## trigonal Al2NAs (P3m1, No. 156)
GGA-PBE results
cell volume V: 65.30 Å³
number of atoms in the cell: 4
volume per atom: 16.32 Å³

## triclinic NiPdF5 (P-1, No. 2)
r2SCAN+U results
volume of the unit cell: 186.8 Å³
number of atoms in the cell: 14

## C14 Laves phase ZrCr2
r²SCAN results
unit cell volume (12 atoms): 179.7 Å³
volume per atom: 14.98 Å³

## In3As2Sb (I-4m2)
DFT-LDA results
volume of the unit cell (Z = 2): 353.9 Å³

## LaPd5 (F-43m)
HSE results
volume of the unit cell: 433.9 Å³
number of atoms in the cell: 24

## hexagonal LiPt (P-6m2, No. 187)
r²SCAN results
volume of the conventional unit cell: 27.36 Å³
number of formula units Z: 1
volume per atom: 13.68 Å³

## Eu3V2O8 (C2)
r²SCAN results
unit cell volume: 354.1 Å³
number of atoms in the cell: 26

## monoclinic ZrMoSn2S8 (C2/m, No. 12)
r²SCAN results
unit cell volume: 558.6 Å³
number of formula units Z: 2
volume per atom: 23.28 Å³

## trigonal Ge3Pb8C (P3m1, No. 156)
GGA-PBEsol results
unit cell volume (12 atoms): 389.3 Å³
volume per atom: 32.44 Å³

## tetragonal CsCu2P4 (I4/mmm, No. 139)
r²SCAN results
cell volume V (Z = 2): 274.7 Å³
volume per atom: 19.62 Å³

## tetragonal MnNiZn2 (P4/mmm, No. 123)
GGA-PBE results
cell volume V: 51.54 Å³
number of formula units Z: 1

## monoclinic Hg2Zn3SeS2Te2 (Cm, No. 8)
PET-OMat-S (machine-learned potential) results
unit cell volume: 540.6 Å³
number of formula units Z: 2

## monoclinic Mo3ReS5Se3 (Pm, No. 6)
GFN1-xTB (tight binding) results
remark: doubtful: it relaxed to a cell whose proportions differ from the given one's by over 8%
volume of the unit cell (Z = 1): 222.3 Å³

## cubic Cs2NaCrCl6 (Fm-3m, No. 225)
r2SCAN+U+rVV10 results
unit cell volume (40 atoms): 1066 Å³

## rhombohedral CsSnI3 (R-3c, No. 167)
r2SCAN+rVV10 results
volume of the unit cell (hexagonal axes, 30 atoms): 1384 Å³

## M-type LuTaO4 (C2/c, No. 15)
r²SCAN results
unit cell volume: 284.0 Å³
number of formula units Z: 4
volume per atom: 11.83 Å³

## rhombohedral CsIF6 (R-3m, No. 166)
SevenNet-0 (machine-learned potential) results
conventional cell volume (hexagonal axes, 24 atoms): 575.2 Å³

## TaVS5 (Pm)
DFT-LDA results
unit cell volume: 136.1 Å³
number of formula units Z: 1

## orthorhombic V2Ga (Cmcm, No. 63)
GGA-PBEsol results
unit cell volume: 160.1 Å³
number of atoms in the cell: 12
volume per atom: 13.34 Å³

## tetragonal RbNa2VO4 (I-42m, No. 121)
r²SCAN results
conventional cell volume (Z = 2): 250.1 Å³

## rhombohedral ordered Sr0.5Ca0.5S0.5Te0.5 (R3m, No. 160)
GGA-PBE results
unit cell volume (hexagonal axes): 361.8 Å³
number of atoms in the cell: 12

## orthorhombic SrLaIn (Pnma, No. 62)
r²SCAN results
cell volume V: 419.8 Å³
number of formula units Z: 4

## HfSi2O6 (C222)
PET-MAD-S 1.6+D3(BJ) (machine-learned potential) results
cell volume V: 301.4 Å³
number of formula units Z: 2

## tetragonal PtNi2PdGe2Si2 (I4mm, No. 107)
GGA-PBEsol results
unit-cell volume (Z = 4): 434.0 Å³
volume per atom: 13.56 Å³

## orthorhombic YTaBi2O8 (Immm, No. 71)
GGA-PBEsol results
unit cell volume (Z = 4): 681.1 Å³

## orthorhombic YCoC2 (Amm2, No. 38)
r²SCAN results
conventional cell volume (8 atoms): 95.44 Å³
volume per atom: 11.93 Å³

## trigonal CaLaAl2Si2 (P-3m1, No. 164)
r²SCAN results
unit cell volume (6 atoms): 136.4 Å³

## orthorhombic Y3Au4Zn2 (Amm2, No. 38)
r²SCAN results
unit cell volume (18 atoms): 374.6 Å³
volume per atom: 20.81 Å³

## KNa2CaH5 (Immm)
AM05 results
volume of the unit cell (Z = 2): 312.8 Å³

## tetragonal Cu2PtAl3 (P4/mmm, No. 123)
r²SCAN results
unit-cell volume (Z = 1): 80.97 Å³
volume per atom: 13.50 Å³

## TlHgCl3 (Pnma)
PET-MAD-S 1.6 (machine-learned potential) results
unit cell volume (Z = 4): 567.0 Å³

## orthorhombic Ti3GaN (Cmcm, No. 63)
r²SCAN results
volume of the unit cell: 270.8 Å³
number of formula units Z: 4